Calculated properties

PBEsol predicts that CdAu3 [Pm-3m] has a lowest q = 0 optical phonon frequency ν_opt (minus sign if imaginary) of 75.52 1/cm, a mean coefficient of linear thermal expansion at room temperature of 17.41 ×10⁻⁶ K⁻¹, a Gruneisen gamma at room temperature of 3.285, a CP(T = 300 K) of 104.00 J/(mol K) and an absolute entropy at 298.15 K of 194.92 J/(mol K).